Computed values

Sn2Cu5Te7 (C2) by r²SCAN+rVV10 → conventional cell volume (Z = 2) 771.7 Å³
SnAuRuTi (I-4m2) by LAK → unit cell volume (Z = 2) 138.4 Å³
Ni2Er2Si3 (Cmcm) by r2SCAN meta-GGA → cell volume (Z = 4) 447.7 Å³, volume per atom 15.99 Å³
TaMo5 (P-3m1) by DFT (PBEsol) → conventional cell volume 94.00 Å³, number of formula units Z 1
YLaH6O6 (P-6) by DFT (PBEsol) → unit-cell volume (14 atoms) 127.4 Å³
filled skutterudite Os4CaSb12 by PET-OMat-S (machine-learned potential) → unit cell volume (34 atoms) 838.2 Å³, volume per atom 24.65 Å³
Sn2TiNbO6 (P4/mmm) by SevenNet-0 (machine-learned potential) → cell volume V 131.1 Å³, number of formula units Z 1
Ca3AsClBr2 (P4/mmm) by PET-OMat-S (machine-learned potential) → unit cell volume (Z = 1) 205.9 Å³, volume per atom 29.42 Å³
ScB5P6 (Amm2) by PBE+D3(BJ) → unit cell volume (Z = 2) 372.8 Å³, volume per atom 15.53 Å³
ordered AgTe0.5SeS0.5 (Cmc2_1) by r²SCAN+rVV10 → unit cell volume 655.2 Å³, number of atoms in the cell 24
BiSeI (P6_3mc) by optB86b-vdW → unit cell volume 207.1 Å³, number of atoms in the cell 6
Hg3AsO4I (P2_1) by HSE06+D3 → unit-cell volume (Z = 2) 311.6 Å³, volume per atom 17.31 Å³
Sr2Sb2O7 (Imma) by TM → unit cell volume (Z = 4) 604.3 Å³
wurtzite-derived Zn2SbN3 by r2SCAN meta-GGA → conventional cell volume (24 atoms) 309.8 Å³
Sn2MgBaO6 (P4/mmm) by MACE-MPA-0 (machine-learned potential) → unit-cell volume 137.5 Å³, number of atoms in the cell 10
orthorhombic PtSi by DFT (PBE) → conventional cell volume 123.0 Å³, number of formula units Z 4, volume per atom 15.37 Å³